{"compound": "delta-GaSe", "space_group": "P63mc", "system": "+2% uniaxial strain along [11-20]", "method": "r2SCAN+D3(BJ)", "elastic strain energy [meV/atom]": 2.782, "uniaxial tensile stress (negative in compression) [GPa]": 1.787}
{"compound": "P2_1 HfZrO4 (001) [ferroelectric hafnia (100)]/Fm-3m TbN (100) heterojunction", "method": "r2SCAN+rVV10 with HSE06 band edges", "remark": "4f levels left out", "valence band offset ΔEv (positive if lower in the substrate) [eV]": -2.62, "conduction band offset ΔEc (positive if lower in the substrate) [eV]": 2.37}
{"compound": "Au2 Sb4 Sr3 Zn2", "space_group": "P-3m1", "method": "r2SCAN+rVV10", "remark": "metallic, and in good metals electrons carry most of the heat", "K/G": 1.97, "speed of longitudinal sound waves [km s⁻¹]": 3.59, "shear wave velocity [km s⁻¹]": 1.98, "average sound speed v_avg [km s⁻¹]": 2.20, "Debye temperature (ΘD) [K]": 217, "minimum phonon thermal conductivity [W/m-K]": 0.46}
{"compound": "Ba1 O9 Pb1 Si3", "space_group": "P-6c2", "method": "DFT-r2SCAN", "electron occupation of the 3p subshell per silicon atom": 0.9, "centroid of the occupied Si 3p PDOS (E_VBM = 0) [eV]": -4.16, "electron occupation of the 2p subshell per oxygen atom": 5.1, "centroid of the occupied O 2p PDOS (E_VBM = 0) [eV]": -2.41}